Simulation summary

r2SCAN gives BeW2O7 (space group R3) a volume of the unit cell (hexagonal axes, 30 atoms) of 504.0 Å³.
r2SCAN predicts that Cu$_3$ScGe$_2$ (space group C2/m) has a volume of the unit cell (Z = 4) of 352.3 Å³.
PBE gives double perovskite IrNiSr$_2$O$_6$ (space group P2$_1$/c) a volume of the unit cell of 248.0 Å³ and a number of formula units Z of 2.
r2SCAN predicts that NiYSi$_2$ (space group Cmcm) has a volume of the unit cell (16 atoms) of 258.1 Å³.
MACE-MPA-0 (machine-learned potential) gives HfZnSi$_2$O$_7$ (space group C2) a volume of the unit cell (Z = 2) of 262.2 Å³ and a volume per atom of 11.92 Å³.
HSE06 predicts that Al$_2$In$_2$PAs$_3$ (space group Cmm2) has a volume of the unit cell of 396.4 Å³, a number of formula units Z of 2 and a volume per atom of 24.77 Å³.
r2SCAN predicts that RuMnSr$_2$Ge$_2$ (space group P4/nmm) has a volume of the unit cell (Z = 2) of 283.1 Å³ and a volume per atom of 23.59 Å³.
r2SCAN+rVV10 predicts that TiBeN$_2$ (space group I$\bar{4}$2d) has a volume of the unit cell (Z = 4) of 157.0 Å³ and a volume per atom of 9.810 Å³.
r2SCAN+rVV10 gives RbKMg₂Bi₂ (space group P4mm) a volume of the unit cell (6 atoms) of 205.1 Å³.
r2SCAN+rVV10 gives C$_{12}$H$_8$Br$_2$O$_4$S$_2$ (space group C2/c) a volume of the unit cell of 1323 Å³, a number of formula units Z of 4 and a volume per atom of 11.81 Å³.
vdW-DF3-opt2 predicts that dilithium metasilicate (Li$_2$SiO$_3$) (space group Cmc2$_1$) has a volume of the unit cell of 235.9 Å³, a number of formula units Z of 4 and a volume per atom of 9.830 Å³.
PBE predicts that B20 cobalt monogermanide has a volume of the unit cell of 99.29 Å³, a number of formula units Z of 4 and a volume per atom of 12.41 Å³.